DFT results

Compound  Space group  Functional  Result
orthorhombic barium orthosilicate (Ba2SiO4)  Pnma, orthorhombic  r2SCAN  unit cell volume 523.6 Å³; number of formula units Z 4
HfZrNi2  Amm2  PBEsol  unit cell volume (8 atoms) 127.5 Å³
triclinic CsGaH3  P-1, triclinic  r2SCAN  cell volume V 198.5 Å³; number of atoms in the cell 10; volume per atom 19.85 Å³
triclinic CrHf(BO3)2  P-1, triclinic  PBE  volume of the conventional unit cell 106.2 Å³; number of atoms in the cell 10; volume per atom 10.62 Å³
hexagonal NaBeAs  P6_3/mmc, hexagonal  SevenNet-l3i5 (machine-learned potential)  unit cell volume 114.8 Å³; number of atoms in the cell 6; volume per atom 19.13 Å³
monoclinic Ga2Al6P6BiSb  Cm, monoclinic  r2SCAN  cell volume (32 atoms) 726.4 Å³
tetragonal MgHgSe2  I-42d, tetragonal  r2SCANh  conventional cell volume 442.2 Å³; number of formula units Z 4; volume per atom 27.64 Å³
trigonal RbKCd2As2  P-3m1, trigonal  BEEF-vdW  unit cell volume 200.6 Å³; number of atoms in the cell 6